{"formula": "KAuO2", "sg": "Cmcm", "xc": "r2SCAN", "volume of the unit cell (16 atoms) [Å³]": 304.8, "volume per atom [Å³]": 19.05}
{"formula": "trigonal CdRe2O8", "sg": "P-3m1", "xc": "r²SCAN+rVV10", "volume of the unit cell (11 atoms) [Å³]": 164.0}
{"formula": "V2O5", "sg": "P4/n", "xc": "r2SCAN", "conventional cell volume [Å³]": 177.0, "number of formula units Z": 2}
{"formula": "trigonal In2Al2P3As", "sg": "P3m1", "xc": "PET-OMat-S (machine-learned potential)", "unit cell volume [Å³]": 193.8, "number of formula units Z": 1}